Computed values

r2SCAN meta-GGA predicts that La3Pd2ZnIn3 (P-62m, No. 189) has an elastic constant C11 of 109 GPa, an elastic constant C12 of 46.1 GPa, an elastic constant C13 of 60.2 GPa, an elastic constant C33 of 115 GPa and an elastic constant C44 of 42.6 GPa.
r2SCAN+U gives Zn2V3O8 (P1, No. 1) (T/K = 600) an intragranular κ_lat along the a axis (grain size 100 nm) of 3.4 W m⁻¹ K⁻¹, a lattice contribution to the thermal conductivity along b within one grain of size 100 nm of 2.5 W m⁻¹ K⁻¹ and a c-axis lattice thermal conductivity of a single 100 nm grain of 3.4 W m⁻¹ K⁻¹.
r2SCAN meta-GGA gives SrAg9Al2 (I41/amd, No. 141) a net spin moment of 0.00 μ_B/atom.
DFT (PBEsol) predicts that LaPtGe3 (I4mm, No. 107) has a ΔHf of -0.81 eV per atom.
r2SCAN meta-GGA predicts that LaCuIn (P63/mmc, No. 194) (remark: doubtful: it relaxed to a cell whose proportions differ from the given one's by over 8%) has a resistivity–mean free path product in the basal plane of 20.10 10⁻¹⁶ Ω m², a ρ × λ parallel to the c axis of 8.391 10⁻¹⁶ Ω m², a VRH Poisson's ratio of 0.328, a polycrystalline longitudinal sound velocity of 3.552 km s⁻¹, a transverse wave speed cT in a polycrystalline solid of 1.797 km s⁻¹ and a Debye temperature derived from elastic moduli of 205.8 K.
r2SCAN meta-GGA predicts that YMg14Ga (P-6m2, No. 187) has a reflectance at 450 nm of 81 %, a reflectance at 550 nm of 81 %, a reflectance at 633 nm of 83 % and a reflectance at 650 nm of 83 %.
DD-r2SCANH predicts that Hg3Zn5S7Se (P3m1, No. 156) has a computed E_gap of 1.58 eV.
r2SCAN meta-GGA predicts that ScTi3Pd12 (P4/mmm, No. 123) has a λ_dip (reflectance) of 480 nm and a R at the reflectance dip of 55 %.
r2SCAN+rVV10 gives Hf-Ti-O glass (cation ratio Hf:Ti = 52:48) (remark: a learned potential made the glass) a dens. of 7.001 g cm⁻³, an elastic modulus (E) of 120.088 GPa, an avg. CN of cations of 6.085, a mean bond distance of 2.033 Å and an E_form of -3.515 eV per atom.
r2SCAN with HSE06 band edges predicts that a native F interstitial in barium hexafluorogermanate (BaGeF6) (R-3m, No. 166) (at the allowed chemical potentials that minimize its formation energy) has a formation energy in the +1 charge state with the Fermi level at the valence band maximum of 1.12 eV, a formation energy in the 0 charge state with the Fermi level at the valence band maximum of 2.39 eV and a formation energy in the -1 charge state with the Fermi level at the valence band maximum of 5.73 eV.
r2SCAN meta-GGA gives the (001) surface of RuIn3 (P42/mnm) (ending in half a plane of In over RuIn, from the bulk band edges) a surface ionization potential (IP) of 4.45 eV.
r2SCANh predicts that GdCu8Cd3GaGe3Te4Se12 (Cm, No. 8) has a mean atomic volume of 24.4 Å³/atom.
r2SCAN+D4 predicts that W3MoSe8 (P-6m2, No. 187) has a G of 35 GPa and an elastic modulus (E) of 85 GPa.
DFT (PBEsol) gives CaTcF6 (Fm-3m, No. 225) a mean atomic volume of 18.0 Å³/atom.
HSE06 with r2SCAN's spin-orbit shift predicts that BiOCl on BiTeCl has a computed band gap Eg of BiTeCl of 1.54 eV and a computed band gap Eg of BiOCl of 3.51 eV.
r2SCAN+rVV10 gives Ca4P2Te (I-42d, No. 122) a B/G of 1.63, a longitudinal sound velocity vL of 5.19 km s⁻¹, a S-wave velocity VS of 3.01 km s⁻¹, a mean sound velocity vm of 3.34 km s⁻¹, a θD of 338 K and a κ_min of 0.72 W m⁻¹ K⁻¹.
HSE06 hybrid DFT gives TaSn3S6Se2 (Pm, No. 6) a DOS within ~0.4 eV of EF of 0.129 states/eV per atom.
r2SCAN+U+rVV10 predicts that C6H12K2MnN8O16 (P-1) has an elastic constant C11 of 36.5 GPa, an elastic constant C12 of 19.9 GPa, an elastic constant C13 of 20.3 GPa, an elastic constant C22 of 83.9 GPa, an elastic constant C23 of 23.8 GPa and an elastic constant C33 of 39.8 GPa.
r2SCAN meta-GGA gives Hf4SnC3 (P63/mmc, No. 194) an ε2 at 3 eV excluding the intraband (Drude) term of 13 and an ε2 at 5 eV excluding the intraband (Drude) term of 9.5.
r2SCAN+SOC predicts that TiTa2W3 (Cmm2, No. 35) has a ΔHf of 0.00 eV per atom.
r2SCAN+U+rVV10 gives K2Cu2MnCl6 (C2/m) an occupation n_3p per Cl atom of 5.7 and a normalized first moment of the occupied Cl 3p projected density of states about the VBM of -3.79 eV.
r2SCAN meta-GGA gives GeSe2 (P41212) a static dielectric constant ε0 of 10.5.
DFT-LDA predicts that CsBrI6 (R-3m, No. 166) has a ΔHf of -0.84 eV per atom.
HSE06 hybrid DFT gives ZnNiTiO4 (P4122, No. 91) a computed minimum direct energy gap of 3.97 eV.
r2SCAN meta-GGA gives NiPd3Sb2 (Cmc21, No. 36) a Drude plasma frequency of 3.23 eV, a Fermi velocity vF (rms) of 5.05 ×10⁵ m/s, a λ × ρ0 of 25.2 ×10⁻¹⁶ Ω m², a lowest plasma frequency ωp of 3.14 eV, a largest principal plasma frequency of 3.40 eV and a ρλ along the most favorable axis of 24.5 ×10⁻¹⁶ Ω m².
dielectric-dependent PBE0 predicts that amorphous Y0.9B0.1O1.29N0.14 on 4H-SiC (remark: a learned potential made the glass) has a computed band-gap energy of the gate insulator of 4.814 eV.
r2SCAN+rVV10 gives KH2SeI (Pmma, No. 51) a mean Bader atomic volume of potassium of 23.3 Å³, a mean Bader atomic volume of hydrogen of 8.2 Å³, a mean Bader atomic volume of selenium of 39.0 Å³ and a mean Bader atomic volume of iodine of 57.7 Å³.
r2SCAN meta-GGA predicts that CrAu5 (C2/m, No. 12) has an average QTAIM charge of Cr of 1.02 e and an average QTAIM charge of Au of -0.20 e.
r2SCAN meta-GGA gives Mg8IrGe2 (C2/m, No. 12) an ε2 at 0.5 eV excluding the intraband (Drude) term of 31, an ε2 at 0.75 eV excluding the intraband (Drude) term of 19, an ε2 at 1 eV excluding the intraband (Drude) term of 18, an ε2 at 1.25 eV excluding the intraband (Drude) term of 25, an ε2 at 1.5 eV excluding the intraband (Drude) term of 35 and an ε2 at 2 eV excluding the intraband (Drude) term of 31.
r2SCAN meta-GGA predicts that YAg6Si2 (P4/mmm, No. 123) has an elastic constant C11 of 138 GPa, an elastic constant C12 of 79.5 GPa, an elastic constant C13 of 90.7 GPa, an elastic constant C33 of 133 GPa, an elastic constant C44 of 45.6 GPa and an elastic constant C66 of 47.3 GPa.
r2SCAN+rVV10 predicts that TlInGeCl6 (P312, No. 149) has an occupation n_4s per Ge atom of 2.0, a normalized first moment of the occupied Ge 4s projected density of states about the VBM of -5.56 eV, an occupation n_4p per Ge atom of 1.5, an occupation n_3p per Cl atom of 5.4 and a normalized first moment of the occupied Cl 3p projected density of states about the VBM of -2.54 eV.
r2SCAN meta-GGA predicts that Mg2CoCuN2 (Pmmm, No. 47) has a mean atomic volume of 12.3 Å³/atom.